Calculated properties

When Hf2Ta3N5 (space group R-3m, rhombohedral) is calculated with DFT-PBEsol, the volume of the conventional unit cell (hexagonal axes) is 324.1 Å³, the number of atoms in the cell is 30 and the volume per atom is 10.80 Å³. When Sn2GeSi7 (space group Imm2, orthorhombic) is calculated with PET-OMat-S (machine-learned potential), the volume of the conventional unit cell is 468.3 Å³, the number of formula units Z is 2 and the volume per atom is 23.42 Å³. When Ag2PbSiSe2Te2 (space group C2, monoclinic) is calculated with DFT-PBEsol, the volume of the conventional unit cell (16 atoms) is 433.0 Å³. We ran Tersoff (force field) on SiGe (space group Pm, monoclinic) and found that its volume of the conventional unit cell (8 atoms) is 170.2 Å³. When Sc2S3 (space group Fddd) is calculated with hybrid DFT (HSE06), the volume of the conventional unit cell (Z = 16) is 1706 Å³. We ran DFT (r2SCAN) on dithallium tritelluride (Tl2Te3) (space group Cc, monoclinic) and found that its volume of the conventional unit cell is 731.8 Å³, its number of atoms in the cell is 20 and its volume per atom is 36.59 Å³. When CoPtW2P4 (space group P-3m1) is calculated with SevenNet-0 (machine-learned potential) (remark: doubtful: it relaxed to a cell whose proportions differ from the given one's by over 8%), the volume of the conventional unit cell is 117.2 Å³ and the number of atoms in the cell is 8. We ran DFT (r2SCAN) on La2YIrO7 (space group Ama2, orthorhombic) and found that its volume of the conventional unit cell (Z = 4) is 612.8 Å³ and its volume per atom is 13.93 Å³. We ran DFT (r2SCAN) on SrTiSi2O7 (space group Cmcm) and found that its volume of the conventional unit cell (Z = 4) is 548.2 Å³. When Nb2Pd2GeSi (space group Pmc21) is calculated with hybrid DFT (HSE06), the volume of the conventional unit cell is 183.8 Å³ and the number of formula units Z is 2. When Pd4GeSi3 (space group R3, rhombohedral) is calculated with DFT-PBE, the volume of the conventional unit cell (hexagonal axes, 24 atoms) is 359.3 Å³ and the volume per atom is 14.97 Å³. We ran DFT (r2SCAN) on Li2BaP2 (space group I4/mmm, tetragonal) and found that its volume of the conventional unit cell (10 atoms) is 199.9 Å³. We ran EAM (force field) on WPt4 (space group I4/m, tetragonal) and found that its volume of the conventional unit cell (Z = 2) is 156.6 Å³ and its volume per atom is 15.66 Å³. We ran DFT-PBEsol on Sn3GeO (space group Cmcm, orthorhombic) and found that its volume of the conventional unit cell (20 atoms) is 412.2 Å³. We ran DFT (LDA) on Ga2AlBP4 (space group P3m1, trigonal) and found that its volume of the conventional unit cell (8 atoms) is 141.2 Å³. When SrCu2O4 (space group Fmmm, orthorhombic) is calculated with DFT (r2SCAN), the volume of the conventional unit cell is 389.5 Å³ and the number of formula units Z is 4.